Simulation summary

| crystal | symmetry | functional | total spin moment [μB per formula unit] |
|---|---|---|---|
| Cs2TeAt4I2 | #139 | r²SCAN+rVV10 | 0.00 |
| K6MgO4 | P63mc | r²SCAN | 0.00 |
| Sr2PtGaGe2 | P-6m2 | r²SCAN+rVV10 | 0.00 |
| ScTaO4 | P-1 | r²SCAN | 0.00 |
| Li2NpN2 | #164 | r²SCAN | 0.00 |
| CaRuCuAs2 | #129 | r²SCAN+rVV10 | 0.00 |
| Ni7Al | #139 | PBEsol | 2.59 |
| AgOF | #14 | r²SCAN | 0.00 |